La3Rh7Pd2 [R-3m] / r2SCAN meta-GGA / average partial charge on lanthanum by Bader partitioning 1.49 e / average partial charge on rhodium by Bader partitioning -0.53 e / average partial charge on palladium by Bader partitioning -0.38 e
67Nb2O5–33La2O3 glass (mol%) / r²SCAN+rVV10 (remark: a learned potential made the glass) / ρ 5.21 g/cm3
orthorhombic Ag(NH3)2F·2NH3 [Pnna] / r²SCAN+rVV10 / mean Ag Bader volume 26.8 Å³ / mean N Bader volume 17.0 Å³ / mean H Bader volume 3.2 Å³ / mean F Bader volume 14.8 Å³
Y(CN2)F [Cmcm] / r2SCAN meta-GGA / distance to the convex hull 17 meV/atom / energy of cohesion 6.30 eV per atom / mass density 4.17 g/cm3
rhombohedral KBaI3 [R3c] / r²SCAN+rVV10 / bulk modulus B 13 GPa
trigonal HoAl3Cl12 [P3_112] / r²SCAN+rVV10 / basal-plane hole effective mass 29 m₀
hexagonal BaHgSn [P6_3/mmc], conduction electrons / HSE06 with spin–orbit coupling / Seebeck coefficient S at T = 900 K and doping concentration 1e+18 cm⁻³ -33 uV/K / Seebeck coefficient S at T = 900 K and doping concentration 1e+19 cm⁻³ -36 uV/K / Seebeck coefficient S at T = 900 K and doping concentration 1e+20 cm⁻³ -61 uV/K / Seebeck coefficient S at T = 900 K and doping concentration 1e+21 cm⁻³ -104 uV/K
orthorhombic Cs2HgSn3S8 [P2_12_12_1] / r²SCAN+rVV10 / average partial charge on cesium by Bader partitioning 0.84 e / average partial charge on mercury by Bader partitioning 0.53 e / average partial charge on tin by Bader partitioning 1.57 e / average partial charge on sulfur by Bader partitioning -0.86 e
I4/mmm Dy2O2Te(101) deposited on P-3m1 MgBr2(0001) / r²SCAN+rVV10 / work per unit area to separate the interface into two free surfaces 0.312 J/m^2 / minimum interfacial distance 3.17 Å / interface dipole potential 0.316 eV
CaLaInAl [F-43m] / r2SCAN meta-GGA / V/N 28.3 Å3/atom
hexagonal MnP2O7 [P6_3/m] / r²SCAN+U / VB effective density of states at room temperature 3.9e+20 cm^-3 / energy separation to the next valence band of the same spin 0.00 eV / magnitude of the VBM offset between spin channels 0.10 eV
monoclinic HfZrS4 [C2/c], atomically thin sheet, thickness 1 layer / r²SCAN+D3(BJ)+SOC (remark: doubtful: it includes the strain energy of another functional's geometry) / formation energy from the elements -1.80 eV per atom